First-principles data

According to Stillinger-Weber (force field), Cd6Te4SSe (#8) has a unit cell volume (24 atoms) of 748.3 Å³ and a volume per atom of 31.18 Å³.

At the GAM level, Cd2STe (P3m1) shows a unit cell volume of 259.9 Å³ and a number of formula units Z of 2.

At the PBE level, CoNiSi2 (cobalt nickel silicide) (#26) shows a unit cell volume (8 atoms) of 95.60 Å³.

According to PET-OMAD-S (machine-learned potential), GeSb (#194) has a unit cell volume of 95.06 Å³ and a number of atoms in the cell of 4.

According to LDA, cubic Ag2O has a unit cell volume of 99.84 Å³, a number of atoms in the cell of 6 and a volume per atom of 16.64 Å³.

At the r2SCAN level, Pd2PtSi (Pnma) shows a unit cell volume (16 atoms) of 233.6 Å³.

At the PBE level, CsRbCd8As6 (cesium rubidium cadmium arsenide) (#10) shows a unit cell volume (16 atoms) of 459.3 Å³.

According to SevenNet-l3i5 (machine-learned potential), MnGa2O4 (manganese gallium oxide) (#12) (remark: not the ground state) has a unit cell volume of 157.1 Å³ and a number of atoms in the cell of 14.